Calculated properties

Y$_{3}$Au$_{4}$Zn$_{2}$ in No. 38 by r2SCAN → unit cell volume (18 atoms) 374.6 Å³, volume per atom 20.81 Å³
Fr2AgBiBr6 in Fm-3m by PET-MAD-S 1.6 (machine-learned potential) → unit cell volume 1452 Å³, number of atoms in the cell 40
CsAgBr$_{2}$I in No. 139 by GAM → unit cell volume 786.5 Å³, number of atoms in the cell 20
WO2 in Pbcn by r2SCAN → unit cell volume (12 atoms) 131.9 Å³
HgZn$_{3}$Se$_{2}$Te$_{2}$ in No. 25 by Stillinger-Weber (force field) → unit cell volume 214.2 Å³, number of formula units Z 1
LaSF in P63/mmc by AM05 → unit cell volume (Z = 2) 115.0 Å³
HfTaMoSe$_{6}$ in No. 5 by r2SCAN+rVV10 → unit cell volume (Z = 12) 2501 Å³
CdSnSTe in No. 123 by PBE → unit cell volume (4 atoms) 108.6 Å³